Simulation summary

r²SCAN+rVV10 with HSE06 band edges gives a bilayer with phosphorene on top of PdSe2 (remark: this method failed a lab check: barrier for holes) a VBM of PdSe2 relative to phosphorene of -0.533 eV.

TASK predicts that a neutral Te interstitial in Sr4Te3 [R-3m] (28-atom cell) (remark: doubtful) has a net μ_spin per cell of 0.192 μB and a max. atomic spin moment ms of 0.005 μB.

r²SCAN+rVV10 predicts that Na3Ce2PaSe6 [C2/m] has a Fermi-level DOS projected onto Ce 5d orbitals (per eV per Ce atom) of 0.66, a Fermi-level DOS projected onto Ce 4f orbitals (per eV per Ce atom) of 0.90, a Fermi-level DOS projected onto Pa 6d orbitals (per eV per Pa atom) of 0.63, a Fermi-level DOS projected onto Pa 5f orbitals (per eV per Pa atom) of 1.97 and a Fermi-level DOS projected onto Se 4p orbitals (per eV per Se atom) of 0.048.

r2SCAN meta-GGA predicts that tin-119 Mössbauer spectra of Ca8AlSn2 [Immm] has a Sn Mössbauer shift δ (w.r.t. CaSnO3 or SnO2) of 1.74 mm/s, a QS(Sn) of 0.60 mm/s, an electric field gradient Vzz at Sn of -7.28 ×10²¹ V/m² and a quadrupole asymmetry parameter for tin of 0.10.

Boltzmann equation in r²SCAN+rVV10, with Hg's mass set to 112.4 predicts that HgIn2GeAs4 [I-42m] (temperature: 300, mass of: Hg, mass: 112.4) (remark: without scattering by electrons; metallic, and in good metals electrons carry most of the heat; the lattice part leaves out scattering by electrons, so may be too high) has a r2SCAN Boltzmann-transport lattice thermal conductivity κ_lat at 300 K, averaged over x, y and z, with the mass of one element artificially changed of 4.53 W m⁻¹ K⁻¹, a maximum directional κL at 300 K from the r2SCAN phonon Boltzmann transport equation with one element's mass modified of 4.65 W m⁻¹ K⁻¹, a lowest directional κL at 300 K (r2SCAN, phonon BTE, mass of one element altered) of 4.48 W m⁻¹ K⁻¹, a lattice thermal conductivity anisotropy κ_max/κ_min at 300 K with one element's mass changed (BTE, r2SCAN) of 1.04, an isotopically pure average lattice thermal conductivity at 300 K (r2SCAN, BTE, one element's mass changed) of 4.55 W m⁻¹ K⁻¹ and a lattice thermal conductivity along the a axis at 300 K from the Boltzmann transport equation in r2SCAN with the atomic mass of one element changed of 4.48 W m⁻¹ K⁻¹.

r2SCAN meta-GGA gives Sr4WSnO8 [P4/mmm] (+1.5% uniaxial strain along [100]) a density of electronic states g(E) within roughly 0.4 eV on either side of the Fermi level of 0.199 states/eV per atom, a strain-induced change in total energy of 2.268 meV per atom and a stress along the uniaxial loading direction (positive for tension) of 3.464 GPa.

r²SCAN+U predicts that CaNiGe2O6 [P21/c] has a mean atomic volume of 11.6 Å³/atom.

r²SCAN+rVV10 with HSE06 band edges predicts that In2Se3-tet on ZrS3 has a CBM of In2Se3-tet relative to ZrS3 of 0.607 eV.

r²SCAN+rVV10 gives CaAg2SiTe4 [I222] an imaginary part of the dielectric constant due to interband transitions at 3 eV of 9.9 and an imaginary part of the dielectric constant due to interband transitions at 5 eV of 10.

r²SCAN+rVV10 gives Ba3CeTh2P6 [C2/m] a calculated Eg^dir of 0.78 eV and a bandgap calculated with spin–orbit coupling (SOC) of 0.66 eV.

r2SCAN meta-GGA gives LaRu2Al2B [P4/mmm] an imaginary part of the dielectric constant due to interband transitions at 0.5 eV of 46, an imaginary part of the dielectric constant due to interband transitions at 0.75 eV of 37, an imaginary part of the dielectric constant due to interband transitions at 1 eV of 28, an imaginary part of the dielectric constant due to interband transitions at 1.25 eV of 18, an imaginary part of the dielectric constant due to interband transitions at 1.5 eV of 14 and an imaginary part of the dielectric constant due to interband transitions at 2 eV of 14.

r²SCAN+rVV10 gives 52.2TiO2·14.3Ta2O5·23.6ZrO2·9.9Al2O3 glass (remark: a learned potential made the glass) a mass density (ρ) of 5.223 g/cm3, an elastic modulus (E) of 117.099 GPa, an average cation coordination of 5.680, an average distance between bonded atoms of 1.977 angstrom and a formation energy of -3.277 eV per atom.

r2SCAN meta-GGA predicts that ordered Hg0.2Zn0.8S0.2Se0.8 [R3m] (-0.5% (10-10) biaxial strain) has a softest optical mode frequency at q = 0 (negative if unstable) of 21.08 cm-1.

HSE06 hybrid DFT gives C16H12CuN8 [C2/c] a largest absolute integrated magnetization in any Cu atomic sphere of 0.75 μB.

r²SCAN+rVV10 gives ordered Sr0.2Ca0.8Se [C2/m] (300 K) a phonon thermal conductivity in the a direction inside one 100 nm grain of 5.4 W m⁻¹ K⁻¹, a grain-interior phonon thermal conductivity parallel to b at 100 nm grain size of 6.1 W m⁻¹ K⁻¹ and a c-axis lattice thermal conductivity of a single 100 nm grain of 5.2 W m⁻¹ K⁻¹.

r2SCAN meta-GGA gives Au4GaSn [C2/m] a Drude plasma frequency of 7.12 eV, a square root of the mean-square Fermi velocity of 11.2 ×10⁵ m/s, a resistivity–mean free path product (ρλ) of 11.4 ×10⁻¹⁶ Ω m², a smallest principal plasma frequency of 6.49 eV, a maximum plasma energy ħω_p of 7.47 eV and a ρ0λ along the best axis of 10.5 ×10⁻¹⁶ Ω m².

rigid-ion Morse (force field) predicts that beta-magnesium orthosilicate (+2.4% (001) biaxial strain) has a strain-induced change in total energy of 10.17 meV per atom and a mean in-plane stress σ∥ (positive = tensile) of 6.554 GPa.

r²SCAN+rVV10 gives La2Si2I [Imma] an electric field gradient Vzz at La of -5.53 ×10²¹ V/m², a quadrupole asymmetry parameter for lanthanum of 0.05, an absolute value of the nuclear quadrupole coupling constant of lanthanum of 27.6 MHz, a frequency of the uppermost La NQR line of 5.90 MHz, an electric field gradient Vzz at Si of -2.15 ×10²¹ V/m² and a quadrupole asymmetry parameter for silicon of 0.89.

r2SCAN meta-GGA gives RhPt6Ag [P4/mmm] a formation energy per atom of -0.01 eV per atom.

r²SCAN+U predicts that KNi(SO4)2 [P-3] has a mean atomic volume of 13.0 Å³/atom.

r2SCAN meta-GGA gives the (110) facet of Y4AgZn [P4/mmm] (5.0 Å thick layer) a work function φ of 3.05 eV.

r2SCAN meta-GGA predicts that C14 MoBe2 has an imaginary part of the dielectric constant due to interband transitions at 0.5 eV of 50, an imaginary part of the dielectric constant due to interband transitions at 0.75 eV of 37, an imaginary part of the dielectric constant due to interband transitions at 1 eV of 36, an imaginary part of the dielectric constant due to interband transitions at 1.25 eV of 40, an imaginary part of the dielectric constant due to interband transitions at 1.5 eV of 40 and an imaginary part of the dielectric constant due to interband transitions at 2 eV of 30.

r2SCAN meta-GGA predicts that V4Mo4Cr [I4/mmm] has a volume dependence of the magnetic moment, ∂ln m/∂ln V of 8.72 and a bulk modulus of 209 GPa.

r2SCAN meta-GGA predicts that Mg3In7 [C2/m] has a Bader volume averaged over Mg sites of 8.5 Å^3 and a Bader volume averaged over In sites of 30.6 Å^3.